compound & space group & functional & shear modulus [GPa] & Young's modulus [GPa] & Poisson ratio & density [g/cm³] & hydrostatic bulk modulus [GPa] & universal anisotropy index \\
\hline
rhombohedral Ca-Pt-Al compound Ca3Pt7Al2 & R-3m, No. 166 & r2SCAN meta-GGA & 61.9 & 162 & 0.31 & 11.7 & 141 & 0.39 \\